formula, symmetry, theory, result
CoPtCu5, R3m, PBEsol, volume per atom 11.9 Å^3/atom
Bi2ZnPdO6, R3, r2SCAN, clamped-ion dielectric permittivity ε(∞) 8.45; lattice contribution to the static dielectric constant 27.9; RI 2.91; Δn 0.130; below-gap reflectance 0.238; electronic polarisability 21.5 Å³ per formula unit
Sc2In2S, R-3m, HISS, theoretical VBM–CBM gap 0.00 eV
UHg2, P6/mmm, r2SCAN, density of states at the Fermi level with spin-orbit coupling 0.51 per eV per atom